DFT results

| compound | symmetry | system | method | result |
|---|---|---|---|---|
| BaTe2F10 | C2/c | lanthanum substitutional on barium | the study of a defect in HSE06 (with r²SCAN+rVV10's lattice and size correction) | defect acceptor charge transition level (CTL) relative to EV from the HSE06 hybrid functional 4.39 eV; HSE06 trap depth of the deepest defect level, relative to the nearest band edge 2.22 eV; impurity donor depth below the bottom of the conduction band with the HSE06 hybrid functional 2.22 eV |
| Bi2SrO4 | C2/m | fluorine substitutional on oxygen | the study of a defect in HSE06 (with r²SCAN+rVV10's lattice and size correction) | defect acceptor charge transition level (CTL) relative to EV from the HSE06 hybrid functional 3.18 eV; HSE06 trap depth of the deepest defect level, relative to the nearest band edge 0.60 eV; impurity donor depth below the bottom of the conduction band with the HSE06 hybrid functional 0.60 eV |
| Ti3Tl4S14 | C2/c | sulfur vacancy | the study of a defect in HSE06 (in r²SCAN+rVV10's lattice) | defect acceptor charge transition level (CTL) relative to EV from the HSE06 hybrid functional 1.49 eV; HSE06-calculated depth of the deepest sulfur vacancy defect level, measured from the nearer of the VBM and CBM 0.59 eV |
| SnGe2Si | I-42d | interstitial H | the study of a defect in HSE06 (with r²SCAN's lattice and size correction) | defect acceptor charge transition level (CTL) relative to EV from the HSE06 hybrid functional 0.44 eV; HSE06 trap depth of the deepest defect level, relative to the nearest band edge 0.44 eV |